DFT results

* Ca5VO6 in C2/m: DFT (r2SCAN) conventional cell volume (Z = 2) 311.3 Å³, volume per atom 12.97 Å³